First-principles data

According to r²SCAN, CaCoN3 [C2/m] has a phonon entropy Sph(50 K) of 8.5 J/(mol K), a phonon entropy Sph(100 K) of 29.5 J/(mol K), a phonon entropy Sph(200 K) of 71.0 J/(mol K), a phonon entropy Sph(298 K) of 104.5 J/(mol K), a phonon entropy Sph(600 K) of 176.5 J/(mol K) and a phonon entropy Sph(1000 K) of 235.0 J/(mol K).